First-principles data

Within r2SCAN shifted to the HSE06 gap, monoclinic NaZnInF$_4$ (P2$_1$/m) is found to have a refractive index extrapolated to infinite wavelength of 1.68, an ε$_{inf}$ of 2.83, a RI at 589 nm of 1.72, a Δn(λ → ∞) of 0.047, a Δn(589 nm) of 0.048 and a ν$_d$ of 22.
Within r2SCAN+rVV10 shifted to the HSE06 gap, monoclinic C$_{18}$H$_{22}$I$_2$N$_2$O$_7$ (C2) is found to have a refractive index extrapolated to infinite wavelength of 1.76, an ε$_{inf}$ of 3.09, a RI at 589 nm of 1.80, a Δn(λ → ∞) of 0.106, a Δn(589 nm) of 0.120 and a ν$_d$ of 26.
Ba2SrSnSe4 (P2/m) was studied in r2SCAN+rVV10 shifted to the HSE06 gap, where its refractive index extrapolated to infinite wavelength equals 2.55, its ε$_{inf}$ equals 6.51, its RI at 589 nm equals 2.81, its Δn(λ → ∞) equals 0.039, its Δn(589 nm) equals 0.060 and its absorption threshold for vertical transitions at α = 1 μm⁻¹ equals 2.56 eV.
Within r2SCAN shifted to the HSE06 gap, suolunite (Ca$_2$Si$_2$O$_5$(OH)$_2$·H$_2$O) (Fdd2) is found to have a refractive index extrapolated to infinite wavelength of 1.61, an ε$_{inf}$ of 2.61, a RI at 589 nm of 1.63, a Δn(λ → ∞) of 0.010, a Δn(589 nm) of 0.011 and a ν$_d$ of 73. Measurements on it find a refractive index of 1.623 (suolunite, at 589 nm, greatest principal value).
Within r2SCAN+U shifted to the HSE06 gap, monoclinic ZnCr$_2$O$_6$ (C2/m) is found to have a refractive index extrapolated to infinite wavelength of 2.26, an ε$_{inf}$ of 5.10, a RI at 589 nm of 2.41, a Δn(λ → ∞) of 0.189, a Δn(589 nm) of 0.226 and an absorption threshold for vertical transitions at α = 1 μm⁻¹ of 2.87 eV.
Y2NiCoO6 (P21/c) was studied in r2SCAN+U shifted to the HSE06 gap, where its refractive index extrapolated to infinite wavelength equals 2.69, its ε$_{inf}$ equals 7.21, its RI at 589 nm equals 4.17, its Δn(λ → ∞) equals 0.064, its Δn(589 nm) equals 0.860 and its absorption threshold for vertical transitions at α = 1 μm⁻¹ equals 2.07 eV.
Within r2SCAN+rVV10 shifted to the HSE06 gap, monoclinic ZrCl$_3$ (C2/m) is found to have a refractive index extrapolated to infinite wavelength of 2.13, an ε$_{inf}$ of 4.54, a RI at 589 nm of 2.39, a Δn(λ → ∞) of 0.464, a Δn(589 nm) of 0.928 and an absorption threshold for vertical transitions at α = 1 μm⁻¹ of 1.47 eV.
Cl2Cs2I2Pd (Pmm2, No. 25) was studied in r2SCAN+rVV10 shifted to the HSE06 gap, where its refractive index extrapolated to infinite wavelength equals 1.83, its ε$_{inf}$ equals 3.36, its RI at 589 nm equals 1.91, its Δn(λ → ∞) equals 0.256, its Δn(589 nm) equals 0.347 and its absorption threshold for vertical transitions at α = 1 μm⁻¹ equals 2.90 eV.
Yb2O2(CN2) (P-3m1) was studied in r2SCAN shifted to the HSE06 gap, where its refractive index extrapolated to infinite wavelength equals 1.89, its ε$_{inf}$ equals 3.56, its RI at 589 nm equals 1.92, its Δn(λ → ∞) equals 0.279, its Δn(589 nm) equals 0.298 and its ν$_d$ equals 40.
hexagonal RbCoBr$_3$ (P6$_3$/mmc) was studied in r2SCAN+U+rVV10 shifted to the HSE06 gap, where its refractive index extrapolated to infinite wavelength equals 1.85, its ε$_{inf}$ equals 3.42, its RI at 589 nm equals 1.89, its Δn(λ → ∞) equals 0.022, its Δn(589 nm) equals 0.023 and its ν$_d$ equals 27.
Within r2SCAN+rVV10 shifted to the HSE06 gap, C10H5ClO3 (P-1) is found to have a refractive index extrapolated to infinite wavelength of 1.83, an ε$_{inf}$ of 3.36, a RI at 589 nm of 1.89, a Δn(λ → ∞) of 0.504, a Δn(589 nm) of 0.568 and a ν$_d$ of 19.
monoclinic BaSr$_2$CdBr$_8$ (P2/m) was studied in r2SCAN+rVV10 shifted to the HSE06 gap, where its refractive index extrapolated to infinite wavelength equals 1.78, its ε$_{inf}$ equals 3.18, its RI at 589 nm equals 1.82, its Δn(λ → ∞) equals 0.026, its Δn(589 nm) equals 0.027 and its ν$_d$ equals 31.
Within r2SCAN shifted to the HSE06 gap with spin–orbit coupling, RbBi3O4I2 (Amm2) is found to have a refractive index extrapolated to infinite wavelength of 2.38, an ε$_{inf}$ of 5.68, a RI at 589 nm of 2.65, a Δn(λ → ∞) of 0.217, a Δn(589 nm) of 0.379 and an absorption threshold for vertical transitions at α = 1 μm⁻¹ of 2.26 eV.
Within r2SCAN+rVV10 shifted to the HSE06 gap, monoclinic KSb$_2$ (C2/m) is found to have a refractive index extrapolated to infinite wavelength of 3.70, an ε$_{inf}$ of 13.7, a RI at 589 nm of 4.39, a Δn(λ → ∞) of 1.378, a Δn(589 nm) of 1.811 and an absorption threshold for vertical transitions at α = 1 μm⁻¹ of 1.20 eV.
Within r2SCAN shifted to the HSE06 gap, monoclinic BaHf(AsO$_4$)$_2$ (C2/m) is found to have a refractive index extrapolated to infinite wavelength of 1.72, an ε$_{inf}$ of 2.97, a RI at 589 nm of 1.74, a Δn(λ → ∞) of 0.043, a Δn(589 nm) of 0.044 and a ν$_d$ of 53.
Within r2SCAN+U shifted to the HSE06 gap, monoclinic Bi$_2$NiTiO$_6$ (P2$_1$/c) is found to have a refractive index extrapolated to infinite wavelength of 2.54, an ε$_{inf}$ of 6.45, a RI at 589 nm of 2.67, a Δn(λ → ∞) of 0.039, a Δn(589 nm) of 0.046 and a ν$_d$ of 16.